When interstitial yttrium in gamma-yttrium disilicate (#14) is calculated with r²SCAN with HSE06 band edges (remark: further charges may be stable), the zero-phonon line (ZPL) for hole capture at q = +2 is 4.03 eV, the relaxation energy for hole capture in charge state +2 is 1.31 eV, the average phonon energy for hole capture in charge state +2 is 57 meV, the classical activation energy for non-radiative capture of a hole by the defect with charge +2 is 1.40 eV, the vertical emission energy for radiative hole capture by the +2 state is 2.72 eV and the spectral width of the emission at T = 300 K (h⁺ capture, initial q = +2) is 0.72 eV.
When Cs2Cd2PBi (P4mm) is calculated with LDA (remark: without LO-TO splitting), the ω_max(Γ) is 225 1/cm.
We ran HSE06 on an aluminum substitutional on hafnium neighboring a tantalum substitutional on hafnium in ordered Hf0.5Zr0.5O2 (#7) (alloy with ordered site occupancy) (remark: some electrons of Al_Hf–Ta_Hf(-5) may be the host's own; Al_Hf–Ta_Hf(-5) may not be converged; some electrons of Ta_Hf(-4) may be the host's own) and found that its complex binding energy for n-type limit, E_F = E_c (positive if bound) is -0.21 eV.
We ran r2SCAN on Sc10C3Sb4 (#139) and found that its ε_2^inter(3 eV) is 11 and its ε_2^inter(5 eV) is 9.0.
When HfFe6Ge6 (P6/mmm) is calculated with r2SCAN, the pressure coefficient dω/dp of the highest optical phonon is 5.2 cm-1/GPa, the mode Grüneisen parameter γ of the highest optical phonon is 2.26, the minimum phonon Gruneisen parameter with a low-frequency cutoff of 50 cm-1 is 0.7 and the bulk modulus B is 144 GPa.
We ran r²SCAN shifted to the HSE06 gap on EuBr2·H2O (#62) and found that its threshold energy for direct absorption of 1 per micrometer is 3.69 eV, its calculated offset of the absorption onset above the band gap is 0.22 eV, its threshold energy for direct absorption of 10 per micrometer is 4.55 eV, its 589 nm absorption coefficient due to k-conserving transitions is 0.00 per μm and its η_max of an ideal 0.5 μm thick solar cell (direct transitions only) is 0.7 %.
When K6Fe2O5 (Cm) (+1.6% uniaxial strain along [001], other dimensions held) is calculated with PBEsol, the net magnetization is 0.0 Bohr magnetons per atom.
When Ca2La4Sb3N2 (I4/mmm) is calculated with r²SCAN+rVV10, the Fermi-level DOS projected onto Ca 3d orbitals (per eV per Ca atom) is 0.048, the Fermi-level DOS projected onto La 5d orbitals (per eV per La atom) is 0.55, the Fermi-level DOS projected onto La 4f orbitals (per eV per La atom) is 0.049, the Fermi-level DOS projected onto Sb 5s orbitals (per eV per Sb atom) is 0.003, the Fermi-level DOS projected onto Sb 5p orbitals (per eV per Sb atom) is 0.12 and the Fermi-level DOS projected onto N 2p orbitals (per eV per N atom) is 0.029.